First-principles data

Formula & Symmetry & Method & Result \\
\hline
Pb3CdS4 & R-3m & DFT (PBE) & conventional cell volume (hexagonal axes) 609.6 Å³; number of formula units Z 3 \\
In₂MgBa & No. 225 & DFT-LDA & conventional cell volume (Z = 4) 441.2 Å³ \\
Ga₂SiSe & No. 122 & HSE06+D3 & conventional cell volume (16 atoms) 359.4 Å³; volume per atom 22.46 Å³ \\
alpha-Pd₃Nb & - & r2SCAN meta-GGA & conventional cell volume (Z = 2) 122.1 Å³ \\